- ramsdellite TiO$_2$, Ce incorporated on the Ti sublattice (Ce$_{Ti}$), 1/8 substitution: PET-OMat-S (machine-learned potential) substitution energy E$_{sub}$ -0.11 eV
- Ti$_3$MoCo$_2$ (P4/mmm), (101) surface plane, 5.7 Å thick film: HISS work function Φ 3.85 eV
- Ti$_3$NbMoAl$_3$ (P4mm): SevenNet-l3i5 (machine-learned potential) (remark: doubtful: it relaxed to a cell whose proportions differ from the given one's by over 8%) minimum optical phonon frequency ω$_{min}$ at the Γ point (imaginary modes negative) 122.9 cm⁻¹
- CaTi$_2$N$_3$ (Immm): DFT (r2SCAN) calcium 3d density of states at the Fermi energy per eV per calcium atom 0.38, titanium 3d density of states at the Fermi energy per eV per titanium atom 0.93, nitrogen 2p density of states at the Fermi energy per eV per nitrogen atom 0.055
- ScCo$_4$Sn (F$\bar{4}$3m): DFT (r2SCAN) absorption cross section per unit volume of a small sphere in water from 400 to 700 nm 12 μm²/μm³, absorption cross section per unit volume of a small sphere in water from 700 to 1350 nm 2.6 μm²/μm³
- ZnIn$_2$F$_4$ (P2$_1$/m): r2SCAN+rVV10 shifted to the HSE06 gap calculated absorption onset relative to the band gap 0.12 eV, threshold energy for direct absorption of 10 per micrometer 2.14 eV, ideal solar conversion efficiency of a 0.5 micron thick PV cell without phonon-assisted absorption 28.6 %
- ZnMoTeO$_6$ (P2$_1$2$_1$2), Ho incorporated on the Te sublattice (Ho$_{Te}$), in the growth limit that most favours this defect: r2SCAN+rVV10 with HSE06 band edges formation energy ΔE$_f$ with the Fermi level at the center of the bandgap 1.84 eV
- AuGeP (C2), hole-type charge carriers: r2SCAN+SOC (remark: The undoped crystal's own electrons and holes change the coefficient by 10 μV/K or more up to 10¹⁸ per cm³ at 600 K and up to 10¹⁹ at 900 K, and the second set's often at heavier doping and lower temperature too. Those values hang on the gap, and on giving electrons and holes the same relaxation time. r2SCAN usually makes a gap too narrow. HSE06 gives these bands a gap of 0.57 eV) largest ratio of power factor to scattering time at 300 K 18 ×10¹⁰ W/(m K² s), largest ratio of power factor to scattering time at 600 K 55 ×10¹⁰ W/(m K² s), largest ratio of power factor to scattering time at 900 K 97 ×10¹⁰ W/(m K² s)
- La$_3$Pt$_2$Au$_3$ (Cmcm): DFT (r2SCAN) absorption cross section per unit volume of a small sphere in water from 400 to 700 nm 17 μm²/μm³, absorption cross section per unit volume of a small sphere in water from 700 to 1350 nm 7.3 μm²/μm³
- Tl$_2$Cu$_3$NpF$_{12}$ (R$\bar{3}$m): r2SCAN+U+rVV10 magnetization 0.078 T
- Ta$_2$PdSe$_4$S$_2$ (C2/m): r2SCAN+rVV10 elastic stiffness C11 38.0 GPa, elastic stiffness C12 12.6 GPa, elastic stiffness C13 19.5 GPa, elastic stiffness C22 161 GPa, elastic stiffness C23 24.8 GPa, elastic stiffness C33 149 GPa
- Ba$_4$Fe$_3$MoO$_{12}$ (P4/mmm): r2SCAN+U convex hull distance ΔE$_{hull}$ 19 meV/atom, calculated density 6.44 g cm⁻³
- yavapaiite-type BaGe(PO4)2 (C2/m), (11-2) surface, ending in O over O and 2 O, from the bulk band edges: DFT (r2SCAN) E$_{vac}$ − E$_{VBM}$ 8.07 eV
- FeCo$_2$Ir$_9$ (P4/mmm): DFT (r2SCAN) Fe 3d orbital occupancy per atom 6.5, occupied Fe 3d band center relative to the Fermi level -3.67 eV, Co 3d orbital occupancy per atom 7.6, occupied Co 3d band center relative to the Fermi level -2.95 eV, Ir 5d orbital occupancy per atom 7.9, occupied Ir 5d band center relative to the Fermi level -3.61 eV
- Rb3PdH5 (P4/mbm), holes: r2SCAN+SOC thermoelectric power at 600 K and a carrier density of 1e+18 cm⁻³ 602 μV/K, thermoelectric power at 600 K and a carrier density of 1e+19 cm⁻³ 405 μV/K, thermoelectric power at 600 K and a carrier density of 1e+20 cm⁻³ 215 μV/K, thermoelectric power at 600 K and a carrier density of 1e+21 cm⁻³ 71 μV/K
- Na2ZnSiSe2S2 (C2): DFT (r2SCAN) incompressibility 29 GPa
- KNa2TlBrCl3 (Pm), +3% biaxial strain in the (001) plane: hybrid DFT (HSE06) calculated smallest valence-to-conduction band gap at the same k-point 4.718 eV, strain energy E$_s$ 4.449 meV/atom, half-trace of the in-plane stress tensor (compression negative) 0.799 GPa
- GeAs$_2$Te$_4$ (R$\bar{3}$m), 2D sheet, 1-layer-thick film: DFT (LDA) cleavage energy E$_{cl}$ 0.30 J/m^2
- ordered Cd$_{0.5}$Hg$_{0.5}$Se$_{0.5}$Te$_{0.5}$ (R3m): Stillinger-Weber (force field) minimum optical phonon frequency ω$_{min}$ at the Γ point (imaginary modes negative) 32.92 cm⁻¹
- La$_7$Bi (Fm$\bar{3}$m): DFT (r2SCAN) density of electronic states at ε$_F$ 0.98 per eV per atom
- La$_2$TiO$_5$ (Cmcm): DFT (r2SCAN) calculated density 5.109 g cm⁻³, mean nearest-neighbour distance 2.065 Å, length of lattice vector a 4.140 Å, b-axis length 11.86 Å, c-axis lattice parameter 10.74 Å, average La-site bond length (6 nearest neighbors) 2.410 Å; vs expt.: La2TiO5 (Pnma): density = 5500 kg/m³, or 5.5 g/cm³
- HoGaO$_3$ (Pnma): an optimally tuned hybrid (remark: 4f levels left out) calculated band gap 6.57 eV
- lautite (CuAsS): derived from the RPA on formation and cohesion (on r2SCAN's orbitals) −ΔH$_f$ per unit mass (RPA) 0.406 kJ/g
- NbPdTe2 (P21/c): hybrid DFT (HSE06) bandgap calculated with spin–orbit coupling (SOC) 0.00 eV